DFT results

1. intermetallic TiNi<sub>12</sub>In<sub>2</sub>Ga<sub>13</sub>(1 1 0) surface (F-43m, no. 216): DFT-r2SCAN r2SCAN E<sub>ads</sub>(CH<sub>4</sub>, molecular) -0.28 eV
2. Heusler Rh2CuSn (Fm-3m): rev-vdW-DF2 enthalpy of formation -0.08 eV/atom
3. calcium iron gallium oxide CaFeGaO<sub>4</sub> (Cmcm, no. 63): r²SCAN+U shifted to the HSE06 gap refractive index in the long-wavelength limit 1.87, high-frequency dielectric constant 3.49, index of refraction n for 589 nm light 1.91, zero-frequency electronic birefringence Δn(0) 0.121, birefringence Δn at 589 nm 0.135, Abbe value 27
4. Ga<sub>2</sub>ZnSiAs<sub>4</sub> (I-42m, no. 121), silicon antisite on the gallium site, in the growth that favours it most: r²SCAN with HSE06 band edges formation energy (charge +1, Fermi level at VBM) -0.33 eV, formation energy (charge 0, Fermi level at VBM) 1.34 eV, formation energy (charge -1, Fermi level at VBM) 3.17 eV
5. tungsten oxide WO<sub>3</sub> (P6<sub>3</sub>/mcm, no. 193): DFT-r2SCAN E(VB) − E(VB−1) 0.00 eV
6. intermetallic La<sub>3</sub>Ru<sub>2</sub>Pd (P4/mmm, no. 123): DFT-r2SCAN Pd 4d electron count per atom (filled states) 9.3, occupied Pd 4d band center relative to the Fermi level -2.85 eV
7. Sc2Ni3Ge5 (Cmc21): DFT-r2SCAN intraband plasma frequency 2.17 eV, rms band velocity at the Fermi level 2.83 ×10⁵ m/s, ρλ 33.9 ×10⁻¹⁶ Ω m², smallest principal plasma frequency 1.45 eV, largest intraband plasma frequency 2.46 eV, ρ × λ (best axis) 23.9 ×10⁻¹⁶ Ω m²
8. ordered Mo<sub>3</sub>Sb<sub>0.5</sub>As<sub>0.5</sub> (Pm-3, no. 200): HSE12s D(E) averaged from about 0.4 eV below to about 0.4 eV above E<sub>F</sub> 0.458 states/eV per atom
9. potassium cobalt titanium sulfide KCoTiS<sub>3</sub> (P2<sub>1</sub>/m, no. 11): DFT-r2SCAN distance to the convex hull 0.0 meV/atom, energy of cohesion 4.48 eV/atom, mass density 3.24 g/cc
10. hexagonal TaB<sub>2</sub>: DFT-HSE06 min. optical phonon freq. at Γ (imag. as negative) 408.4 cm^-1
11. CaSO<sub>4</sub> (I4<sub>1</sub>/amd, no. 141): DFT-r2SCAN Bader partial charge averaged over Ca sites 1.68 e, Bader partial charge averaged over S sites 4.10 e, Bader partial charge averaged over O sites -1.45 e
12. intermetallic ZrCoRhAl (F-43m, no. 216): DFT-r2SCAN optical absorption per unit volume of a small spherical particle in water between 400 and 700 nm 10 μm²/μm³, optical absorption per unit volume of a small spherical particle in water between 700 and 1350 nm 5.7 μm²/μm³